film of silver pertechnetate (001) (I4_1/a) on copper zinc germanium sulfide (001) (I-42m) by r2SCAN+rVV10 => work of separation 0.71 J/m², shortest distance across 2.05 Å, interface dipole 0.84 eV
P42/mnm MoO2(100) on Pmc21 AlInN2(010) [wurtzite (10-10)] by r2SCAN+rVV10 (remark: this method failed a lab check: work of separation) => work of separation 0.98 J/m²
film of beryllium fluoride (10-11) (P3_121) on aluminum arsenide (110) (F-43m) by r2SCAN+rVV10 => work of separation 0.644 J/m², shortest distance across 1.81 Å, interface dipole 0.740 eV
film of niobium nitride (10-10) (P-6m2) on calcium selenide (100) (Fm-3m), coincidence cell 2 by r2SCAN+rVV10 (remark: this method failed a lab check: work of separation) => work of separation 0.489 J/m²
film of SmRh(110) (Pm-3m) on molybdenum trioxide (100) (Pnma) by r2SCAN+rVV10 (remark: this method failed a lab check: work of separation) => work of separation 2.60 J/m²
potassium bromide (110) covered by lanthanum(111) by r2SCAN+rVV10 (remark: this method failed a lab check: a work of adhesion's change between two substrates) => work of separation 0.50 J/m², work of adhesion (at most twice the metal's surface energy) 0.50 J/m², contact angle 115 degrees
Fm-3m HfB12(110) on Pnnm RuSb2(110) by r2SCAN+rVV10 (remark: this method failed a lab check: work of separation) => work of separation 1.69 J/m²
film of YCu5(0001) (P6/mmm) on Mg4Nb2O9(0001) (P-3c1) by r2SCAN+rVV10 (remark: this method failed a lab check: work of separation) => work of separation 1.52 J/m²
film of ThRh3(110) (Pm-3m) on lithium zinc nitride (110) (F-43m) by r2SCAN+rVV10 (remark: this method failed a lab check: work of separation) => work of separation 2.51 J/m²
VNi2Te3 (2L) by r2SCAN+rVV10 (remark: this method failed a lab check: work of separation) => work of separation 0.353 J/m²
I41/amd MoB(001) on F-43m InSb(110) by r2SCAN+rVV10 (remark: this method failed a lab check: work of separation) => work of separation 1.30 J/m²
film of tantalum nitride (10-10) (P-6m2) on KTbS2(10-14) (R-3m) by r2SCAN+rVV10 (remark: this method failed a lab check: work of separation) => work of separation 0.76 J/m²